MACE-MPA-0+D3(BJ) (machine-learned potential) predicts that Sr2Cu2O3 (C2/m) has a mean atomic volume of 18.1 A^3/atom.
PBEsol gives Sr2Ag2Bi2Se3S3 (P-1) (2 + 2 superlattice) a mean atomic volume of 25.2 A^3/atom.